DFT results

| compound | symmetry | system | theory | remark | result |
|---|---|---|---|---|---|
| amorphous Ti29Te71 oxide | - | - | r2SCAN+rVV10 | a learned potential made the glass | vibrational entropy (300 K) 2.66 k_B per atom; phonon zero-point energy 65.3 meV per atom |
| Ce₂PO₂ | P3̄m1 | - | r²SCAN | - | ΔE_hull 0.0 meV per atom; cohesive energy of the solid 6.39 eV per atom; DOS at the Fermi level 1.06 per eV per atom; γ_bare 12.55 mJ/(mol K²); density 6.22 g/cc |
| Ca₂Ag₃F₈ | C2/m | - | r²SCAN | - | ΔE_hull 93 meV per atom; cohesive energy of the solid 4.06 eV per atom; DOS at the Fermi level 0.53 per eV per atom; γ_bare 16.2 mJ/(mol K²); density 5.14 g/cc |
| VRuRhZn | F4̄3m | - | PBEsol+DMFT | - | Sommerfeld coefficient γ 2.264 mJ/(mol K²) |
| Ti₂Cu₂Au | P4/mbm | - | r²SCAN | - | ΔE_hull 81 meV per atom; cohesive energy of the solid 4.30 eV per atom; DOS at the Fermi level 0.96 per eV per atom; γ_bare 11.35 mJ/(mol K²); density 9.46 g/cc; energy of formation including the spin-orbit interaction -0.204 eV per atom |
| Sr₂Cu₃ZnSn₄ | P4̄m2 | - | r²SCAN | - | ΔE_hull 22 meV per atom; cohesive energy of the solid 3.35 eV per atom; DOS at the Fermi level 0.37 per eV per atom; γ_bare 8.7 mJ/(mol K²); density 6.69 g/cc; energy of formation including the spin-orbit interaction -0.373 eV per atom |
| MgPt6Cu | Fm-3m | - | r²SCAN | - | ΔE_hull 11 meV per atom; cohesive energy of the solid 5.33 eV per atom; DOS at the Fermi level 0.78 per eV per atom; γ_bare 14.72 mJ/(mol K²); density 17.63 g/cc; energy of formation including the spin-orbit interaction -0.352 eV per atom |
| GeAs4Se8 | F-43m | - | r2SCAN+rVV10 | - | vibrational contribution to the entropy at 50 K 86 J/(mol K); vibrational contribution to the entropy at 100 K 216 J/(mol K); vibrational contribution to the entropy at 200 K 403 J/(mol K); vibrational contribution to the entropy at 298 K 524 J/(mol K); vibrational contribution to the entropy at 600 K 746 J/(mol K); vibrational contribution to the entropy at 1000 K 910 J/(mol K) |
| chalcopyrite cadmium silicon arsenide (CdSiAs2) | - | - | r2SCAN, quasi-harmonic to first order, at constant pressure, with the electrons' part, if any | - | heat capacity at constant pressure at room temperature (r2SCAN) 91.2 J/(mol K) |
| HfTiAu | P4/nmm | - | r²SCAN | - | ΔE_hull 75 meV per atom; cohesive energy of the solid 5.20 eV per atom; DOS at the Fermi level 0.53 per eV per atom; γ_bare 3.72 mJ/(mol K²); density 12.52 g/cc; energy of formation including the spin-orbit interaction -0.399 eV per atom |
| Ru₃Pd₃Al₅Sn | Cmm2 | under biaxial strain of +1% in the (001) plane, other dimensions fixed | PBEsol+DMFT | - | Sommerfeld coefficient γ 6.22 mJ/(mol K²) |
| Tl3Bi2MnTe6 | C2/m | - | r2SCAN+rVV10 | - | ΔE_hull 21 meV per atom; cohesive energy of the solid 2.91 eV per atom; DOS at the Fermi level 0.32 per eV per atom; γ_bare 9.1 mJ/(mol K²); density 7.92 g/cc; energy of formation including the spin-orbit interaction -0.293 eV per atom |
| Ba₂Pt₆SiP | R3̄m | - | r²SCAN | - | ΔE_hull 15 meV per atom; cohesive energy of the solid 5.52 eV per atom; DOS at the Fermi level 0.37 per eV per atom; γ_bare 8.7 mJ/(mol K²); density 12.18 g/cc; energy of formation including the spin-orbit interaction -0.852 eV per atom |
| PtAuGa₄ | P4/mmm | - | r²SCAN | - | ΔE_hull 0.0 meV per atom; cohesive energy of the solid 3.85 eV per atom; DOS at the Fermi level 0.35 per eV per atom; γ_bare 5.04 mJ/(mol K²); density 10.27 g/cc; energy of formation including the spin-orbit interaction -0.446 eV per atom |
| non-crystalline Mo-B-Ti-W (40 at.% B, 10 at.% Ti and 6 at.% W, balance Mo) | - | - | r²SCAN | a learned potential made the glass | DOS at the Fermi level 0.47 per eV per atom; Sommerfeld parameter γ without mass enhancement 1.3 ×10⁻⁴ k_B/K per atom |
| TaRu₆Al₅ | Cmmm | - | r²SCAN | - | ΔE_hull 0.0 meV per atom; cohesive energy of the solid 6.07 eV per atom; DOS at the Fermi level 0.67 per eV per atom; γ_bare 19.1 mJ/(mol K²); density 9.32 g/cc; energy of formation including the spin-orbit interaction -0.760 eV per atom |
| orthorhombic distrontium germanide (Sr2Ge) | - | - | harmonic phonons in HSE06 (as a correction to r2SCAN's) | - | vibrational entropy at 298 K (HSE06) 134.7 J/(mol K); CV (298 K, harmonic, HSE06) 73.2 J/(mol K); upper-to-lower edge frequency ratio of the lowest phonon band gap (HSE06, 1 if no gap) 1; highest Γ-point phonon frequency without LO-TO splitting (HSE06) 153 cm⁻¹; HSE06 most negative phonon frequency (0 if no imaginary modes) 0 cm⁻¹; minimum Γ-point optical mode frequency with the HSE06 hybrid functional (imaginary modes negative) 56 cm⁻¹ |
| Cu3Au-type PtNi₃ | - | (3 1 1) surface, film thickness 4.3 Å | PBEsol+DMFT | - | Sommerfeld coefficient γ 124.08 mJ/(mol K²) |
| ZnNi₅ | P6̄2m | in the MgNi₅ lattice | PBEsol+DMFT | - | Sommerfeld coefficient γ 87.78 mJ/(mol K²) |
| Pt₂NiGa | P4/mmm | +2.25% shear deformation between [001] and [100] | PBEsol+DMFT | - | Sommerfeld coefficient γ 17.436 mJ/(mol K²) |
| La₂ScAu₃Ge₄ | P4̄m2 | - | r²SCAN | - | ΔE_hull 75 meV per atom; cohesive energy of the solid 4.51 eV per atom; DOS at the Fermi level 0.23 per eV per atom; γ_bare 5.4 mJ/(mol K²); density 9.26 g/cc; energy of formation including the spin-orbit interaction -0.766 eV per atom |
| SrIr₂In₅ | Immm | - | r²SCAN | - | ΔE_hull 23 meV per atom; cohesive energy of the solid 3.90 eV per atom; DOS at the Fermi level 0.46 per eV per atom; γ_bare 8.72 mJ/(mol K²); density 9.27 g/cc; energy of formation including the spin-orbit interaction -0.385 eV per atom |
| V₂Mn₃Al | P3̄m1 | - | r2SCAN, harmonic | - | upper-to-lower edge frequency ratio of the lowest phonon band gap (r2SCAN, 1 if no gap) 1.19; DFT-r2SCAN zero point energy 41.8 meV per atom; r2SCAN vibrational entropy at 298 K 152.4 J/(mol K) |
| Pt₃Sb₂ | P3̄m1 | - | r²SCAN | - | ΔE_hull 90 meV per atom; cohesive energy of the solid 4.72 eV per atom; DOS at the Fermi level 0.40 per eV per atom; γ_bare 4.75 mJ/(mol K²); density 13.76 g/cc; energy of formation including the spin-orbit interaction -0.249 eV per atom |